At the HSE06 hybrid DFT level, aluminum at the zinc position in SZn (P3m1) (site 1b at 1/3 2/3 0.38) shows a (+/0) thermodynamic transition level below the conduction band edge of 0.04 eV. Experiment gives SZn (phase not stated) a defect level below the conduction band of 180 meV (for Al, donor).

According to DD-RSH-CAM, vanadium at the calcium position in cubic CaF₂ has a (3+/2+) thermodynamic transition level below the conduction band edge of 11.37 eV, a (2+/+) thermodynamic transition level above the valence band edge of 3.92 eV, a (2+/+) thermodynamic transition level below the conduction band edge of 9.42 eV, a (+/0) thermodynamic transition level above the valence band edge of 7.90 eV and a (+/0) thermodynamic transition level below the conduction band edge of 5.44 eV.

According to r2SCAN+rVV10 with HSE06 band edges, Y on Cd's site in CdIn4P4Se (R3m) has a (+/0) thermodynamic transition level below the conduction band edge of 0.01 eV.

According to DD-RSH-CAM, Cr on Cu's site in La3CuSiSe7 (P63) has a (2+/+) thermodynamic transition level below the conduction band edge of 1.78 eV and a (+/0) thermodynamic transition level below the conduction band edge of 0.59 eV.